Calculated properties

Si₂(CN₂)N₂ (space group Aea2), compare: mixture; BEEF-vdW; formation energy in BEEF-vdW: -0.607 eV per atom; spread of the formation energy over BEEF-vdW's ensemble: 0.121 eV per atom; spread of the energy above the mixture of its competing phases: 20 meV per atom; share of the ensemble in which it lies below the mixture of its competing phases: 0.0 %
ZrCuSb (space group P63/mmc), compare: unasked; BEEF-vdW; formation energy in BEEF-vdW: -0.308 eV per atom; spread of the formation energy over BEEF-vdW's ensemble: 0.167 eV per atom
ThSbN (space group P4/nmm), compare: mixture; BEEF-vdW; formation energy in BEEF-vdW: -1.256 eV per atom; spread of the formation energy over BEEF-vdW's ensemble: 0.165 eV per atom; spread of the energy above the mixture of its competing phases: 17 meV per atom; share of the ensemble in which it lies below the mixture of its competing phases: 61 %
ZrCo₃B₂ (space group P6/mmm), compare: mixture; BEEF-vdW; formation energy in BEEF-vdW: -0.513 eV per atom; spread of the formation energy over BEEF-vdW's ensemble: 0.076 eV per atom; spread of the energy above the mixture of its competing phases: 63 meV per atom; share of the ensemble in which it lies below the mixture of its competing phases: 53 %
SrIn2 (space group P63/mmc), compare: elements; BEEF-vdW; formation energy in BEEF-vdW: -0.441 eV per atom; spread of the formation energy over BEEF-vdW's ensemble: 0.101 eV per atom
BaFeON (space group Cmcm), compare: mixture; BEEF-vdW; formation energy in BEEF-vdW: -1.209 eV per atom; spread of the formation energy over BEEF-vdW's ensemble: 0.242 eV per atom; spread of the energy above the mixture of its competing phases: 35 meV per atom; share of the ensemble in which it lies below the mixture of its competing phases: 0.0 %
Nb₃N₅ (space group Cmcm), compare: mixture; BEEF-vdW; formation energy in BEEF-vdW: -0.792 eV per atom; spread of the formation energy over BEEF-vdW's ensemble: 0.214 eV per atom; spread of the energy above the mixture of its competing phases: 94 meV per atom; share of the ensemble in which it lies below the mixture of its competing phases: 25 %
YCuS₂ (space group Pnma), compare: structure; BEEF-vdW; formation energy in BEEF-vdW: -1.416 eV per atom; spread of the formation energy over BEEF-vdW's ensemble: 0.145 eV per atom; spread of the energy above the lower structure in its try's report: 24 meV per atom; share of the ensemble in which it lies below the lower structure in its try's report: 66 %